Calculated properties

At the r2SCAN meta-GGA level, Rh4Sn5 (space group Fmmm) shows an unscreened free-carrier plasma energy ħω_p of 3.28 eV, a lowest principal unscreened plasma frequency of 2.62 eV, a ħω of the lowest plasmon of 15.43 eV, a plasmonic figure of merit −ε′/ε″ at 633 nm of 0.07, a percentage of solar radiation absorbed by an opaque slab of 42 % and a luminous transmittance T_lum for a 10 nm thin film of 24 %.

According to r2SCAN meta-GGA, La2Pd5Zn5 (space group Pmmm) has an unscreened free-carrier plasma energy ħω_p of 4.58 eV, a lowest principal unscreened plasma frequency of 3.61 eV, a ħω of the lowest plasmon of 11.11 eV, a plasmonic figure of merit −ε′/ε″ at 633 nm of 0.59, a percentage of solar radiation absorbed by an opaque slab of 35 % and a luminous transmittance T_lum for a 10 nm thin film of 40 %.